* ZrO<sub>2</sub> (zirconium oxide) (space group P4<sub>2</sub>/nmc, No. 137): PET-MAD-S 1.6 (machine-learned potential) conventional cell volume (Z = 2) 67.82 Å³
* TaIr2B4 (space group Immm): PET-OMat-S (machine-learned potential) conventional cell volume 137.8 Å³, number of formula units Z 2, volume per atom 9.845 Å³
* Fe<sub>6</sub>ZrGe<sub>4</sub>Si<sub>2</sub> (space group P6/mmm, No. 191): PET-OMat-S (machine-learned potential) conventional cell volume 171.1 Å³, number of formula units Z 1
* Sn<sub>4</sub>HgCd<sub>3</sub>S<sub>4</sub> (space group Cm, No. 8): HSE06 hybrid DFT conventional cell volume 620.1 Å³, number of formula units Z 2, volume per atom 25.84 Å³